Simulation summary

SrAl2As2O7 (R32) was studied in r2SCAN, where its Al 3p orbital occupancy per atom equals 0.7, its centroid of the occupied Al 3p PDOS (E_VBM = 0) equals -3.57 eV, its As 4s orbital occupancy per atom equals 1.3, its centroid of the occupied As 4s PDOS (E_VBM = 0) equals -6.56 eV, its As 4p orbital occupancy per atom equals 1.7 and its centroid of the occupied As 4p PDOS (E_VBM = 0) equals -3.55 eV. Within r2SCAN, CaLaPdPt (F-43m) is found to have a La 5d orbital occupancy per atom of 2.3, a centroid of the occupied La 5d PDOS (EF = 0) of -2.71 eV, a La 4f orbital occupancy per atom of 0.2, a centroid of the occupied La 4f PDOS (EF = 0) of -2.57 eV, a Pd 4d orbital occupancy per atom of 9.4 and a centroid of the occupied Pd 4d PDOS (EF = 0) of -3.03 eV. Within r2SCAN, La3BC2F2 (Pnma) is found to have a La 5d orbital occupancy per atom of 1.6, a centroid of the occupied La 5d PDOS (EF = 0) of -3.01 eV, a La 4f orbital occupancy per atom of 0.2, a centroid of the occupied La 4f PDOS (EF = 0) of -2.82 eV, a B 2p orbital occupancy per atom of 2.2 and a centroid of the occupied B 2p PDOS (EF = 0) of -4.79 eV. Nb₅Ru₆Sb (Immm) was studied in r2SCAN, where its Nb 4d orbital occupancy per atom equals 4.0, its centroid of the occupied Nb 4d PDOS (EF = 0) equals -2.74 eV, its Ru 4d orbital occupancy per atom equals 7.3, its centroid of the occupied Ru 4d PDOS (EF = 0) equals -2.74 eV, its Sb 5s orbital occupancy per atom equals 1.4 and its centroid of the occupied Sb 5s PDOS (EF = 0) equals -11.13 eV. Mg₆Ga₅Sn (Cmmm) was studied in r2SCAN, where its Ga 4s orbital occupancy per atom equals 1.5, its centroid of the occupied Ga 4s PDOS (EF = 0) equals -6.00 eV, its Ga 4p orbital occupancy per atom equals 2.8, its centroid of the occupied Ga 4p PDOS (EF = 0) equals -3.12 eV, its Sn 5s orbital occupancy per atom equals 1.6 and its centroid of the occupied Sn 5s PDOS (EF = 0) equals -7.38 eV. Within r2SCAN, Zr₂Ru₅Si₂Sb (P4/mbm) is found to have a Zr 4d orbital occupancy per atom of 2.8, a centroid of the occupied Zr 4d PDOS (EF = 0) of -2.92 eV, a Ru 4d orbital occupancy per atom of 7.5, a centroid of the occupied Ru 4d PDOS (EF = 0) of -2.89 eV, a Si 3p orbital occupancy per atom of 2.7 and a centroid of the occupied Si 3p PDOS (EF = 0) of -4.73 eV. Within r2SCAN, CuCrTiS4 (Ima2) is found to have a Cu 3d orbital occupancy per atom of 9.6, a centroid of the occupied Cu 3d PDOS (EF = 0) of -2.30 eV, a Cr 3d orbital occupancy per atom of 4.7, a centroid of the occupied Cr 3d PDOS (EF = 0) of -2.65 eV, a Ti 3d orbital occupancy per atom of 2.6 and a centroid of the occupied Ti 3d PDOS (EF = 0) of -3.49 eV. CrSbSe₃ (P2₁/m) was studied in r²SCAN+rVV10, where its Cr 3d orbital occupancy per atom equals 4.7, its centroid of the occupied Cr 3d PDOS (E_VBM = 0) equals -2.79 eV, its Sb 5s orbital occupancy per atom equals 1.9, its centroid of the occupied Sb 5s PDOS (E_VBM = 0) equals -9.22 eV, its Sb 5p orbital occupancy per atom equals 2.5 and its Se 4p orbital occupancy per atom equals 4.5. YNiGaAl₃ (Cmcm) was studied in r2SCAN, where its Ga 4p orbital occupancy per atom equals 2.2, its centroid of the occupied Ga 4p PDOS (EF = 0) equals -3.57 eV, its Al 3p orbital occupancy per atom equals 2.1 and its centroid of the occupied Al 3p PDOS (EF = 0) equals -3.51 eV. Within r2SCAN, YbMg₂Cu₉ (P6₃/mmc) is found to have an Yb 5d orbital occupancy per atom of 2.3, a centroid of the occupied Yb 5d PDOS (EF = 0) of -3.59 eV, an Yb 4f orbital occupancy per atom of 13.7, a centroid of the occupied Yb 4f PDOS (EF = 0) of -0.36 eV, a Cu 3d orbital occupancy per atom of 9.8 and a centroid of the occupied Cu 3d PDOS (EF = 0) of -3.22 eV. Within r²SCAN+rVV10, C₁₄H₂₈CuN₂O₁₂S₂ (P-1) is found to have a C 2p orbital occupancy per atom of 2.9, a centroid of the occupied C 2p PDOS (E_VBM = 0) of -4.19 eV, an O 2p orbital occupancy per atom of 5.0, a centroid of the occupied O 2p PDOS (E_VBM = 0) of -3.79 eV, a S 3p orbital occupancy per atom of 1.2 and a centroid of the occupied S 3p PDOS (E_VBM = 0) of -6.45 eV. Within r2SCAN, Cs₂RbYF₆ (Fm-3m) is found to have a Cs 5p orbital occupancy per atom of 5.9, a centroid of the occupied Cs 5p PDOS (E_VBM = 0) of -4.81 eV, a Rb 4p orbital occupancy per atom of 6.0, a centroid of the occupied Rb 4p PDOS (E_VBM = 0) of -6.19 eV, an Y 4d orbital occupancy per atom of 1.0 and a centroid of the occupied Y 4d PDOS (E_VBM = 0) of -1.11 eV. Within r2SCAN, Nb₅Al₂C₃ (R-3m) is found to have a Nb 4d orbital occupancy per atom of 4.1, a centroid of the occupied Nb 4d PDOS (EF = 0) of -3.39 eV, an Al 3p orbital occupancy per atom of 2.1, a centroid of the occupied Al 3p PDOS (EF = 0) of -3.01 eV, a C 2p orbital occupancy per atom of 3.2 and a centroid of the occupied C 2p PDOS (EF = 0) of -4.63 eV. Within r2SCAN, KCuTiSeS₂ (P2₁/m) is found to have a K 3p orbital occupancy per atom of 6.0, a centroid of the occupied K 3p PDOS (EF = 0) of -14.50 eV, a Cu 3d orbital occupancy per atom of 9.7, a centroid of the occupied Cu 3d PDOS (EF = 0) of -2.88 eV, a Ti 3d orbital occupancy per atom of 2.6 and a centroid of the occupied Ti 3d PDOS (EF = 0) of -3.46 eV. Within r2SCAN, LaYCo₂Sn₂C (Cm) is found to have a C 2p orbital occupancy per atom of 3.2 and a centroid of the occupied C 2p PDOS (EF = 0) of -4.14 eV. Within r2SCAN, Ni₃PdN (Cmmm) is found to have a Ni 3d orbital occupancy per atom of 8.7, a centroid of the occupied Ni 3d PDOS (EF = 0) of -1.90 eV, a Pd 4d orbital occupancy per atom of 9.4, a centroid of the occupied Pd 4d PDOS (EF = 0) of -2.74 eV, a N 2p orbital occupancy per atom of 4.3 and a centroid of the occupied N 2p PDOS (EF = 0) of -6.81 eV. Rb3Sc3SnSe8 (R-3m) was studied in r²SCAN+rVV10, where its Se 4p orbital occupancy per atom equals 4.8 and its centroid of the occupied Se 4p PDOS (E_VBM = 0) equals -1.89 eV. CaU₃P₄ (Cmmm) was studied in r2SCAN, where its U 6d orbital occupancy per atom equals 2.6, its U 5f orbital occupancy per atom equals 2.9, its centroid of the occupied U 5f PDOS (EF = 0) equals -0.69 eV, its P 3p orbital occupancy per atom equals 3.7 and its centroid of the occupied P 3p PDOS (EF = 0) equals -2.56 eV. BaPt₂O₆ (P-31m) was studied in r2SCAN, where its Ba 5p orbital occupancy per atom equals 5.9, its centroid of the occupied Ba 5p PDOS (EF = 0) equals -11.18 eV, its Pt 5d orbital occupancy per atom equals 7.3, its centroid of the occupied Pt 5d PDOS (EF = 0) equals -4.61 eV, its O 2p orbital occupancy per atom equals 4.9 and its centroid of the occupied O 2p PDOS (EF = 0) equals -3.52 eV. Within r2SCAN, Cs₂B₂S₃O₁₃ (P2₁/c) is found to have a Cs 5p orbital occupancy per atom of 6.0, a centroid of the occupied Cs 5p PDOS (E_VBM = 0) of -5.26 eV, a B 2p orbital occupancy per atom of 1.1, a centroid of the occupied B 2p PDOS (E_VBM = 0) of -6.67 eV, a S 3p orbital occupancy per atom of 1.3 and a centroid of the occupied S 3p PDOS (E_VBM = 0) of -6.17 eV. Within r2SCAN, Zr₅Pb₃Ge (P6₃/mcm) is found to have a Zr 4d orbital occupancy per atom of 3.1, a centroid of the occupied Zr 4d PDOS (EF = 0) of -1.72 eV, a Pb 6s orbital occupancy per atom of 1.4, a centroid of the occupied Pb 6s PDOS (EF = 0) of -9.14 eV, a Pb 6p orbital occupancy per atom of 2.9 and a centroid of the occupied Pb 6p PDOS (EF = 0) of -2.57 eV. Within r2SCAN, Sc₁₂ZrAl₃ (P4/mmm) is found to have a Sc 3d orbital occupancy per atom of 1.8, a centroid of the occupied Sc 3d PDOS (EF = 0) of -1.01 eV, a Zr 4d orbital occupancy per atom of 3.4, a centroid of the occupied Zr 4d PDOS (EF = 0) of -0.85 eV, an Al 3p orbital occupancy per atom of 2.8 and a centroid of the occupied Al 3p PDOS (EF = 0) of -1.83 eV. NiPdGa (Pnma) was studied in r2SCAN, where its Ni 3d orbital occupancy per atom equals 8.9, its centroid of the occupied Ni 3d PDOS (EF = 0) equals -1.53 eV, its Pd 4d orbital occupancy per atom equals 9.3, its centroid of the occupied Pd 4d PDOS (EF = 0) equals -3.40 eV, its Ga 4s orbital occupancy per atom equals 1.2 and its centroid of the occupied Ga 4s PDOS (EF = 0) equals -7.18 eV. Chevrel-phase YMo₆Se₈ was studied in r2SCAN, where its Y 4d orbital occupancy per atom equals 1.7, its Mo 4d orbital occupancy per atom equals 5.2, its centroid of the occupied Mo 4d PDOS (EF = 0) equals -2.46 eV, its Se 4p orbital occupancy per atom equals 4.4 and its centroid of the occupied Se 4p PDOS (EF = 0) equals -3.58 eV.